| crystal | symmetry | functional | result |
|---|---|---|---|
| La<sub>4</sub>Pd<sub>3</sub>O<sub>8</sub> (lanthanum palladium oxide) | I4/mmm | r2SCAN | volume of the unit cell 440.3 Å³; number of formula units Z 2; volume per atom 14.68 Å³ |
| K2NiF4-type rubidium tetrafluorozincate | - | PBE0 | volume of the unit cell (Z = 2) 239.3 Å³ |